DFT results

formula  space group  theory  density of electronic states at ε_F [per eV per atom]
In7 Pt2 Y1  I4/mmm, no. 139  DFT (r2SCAN)  0.30
V6CrAl2  P-3m1  DFT (r2SCAN)  0.84
As1 Ba1 Rh1  P2_13, no. 198  r2SCAN+rVV10  0.26
Ir1 Pd2 Sc3  Cmmm, no. 65  DFT (r2SCAN)  0.55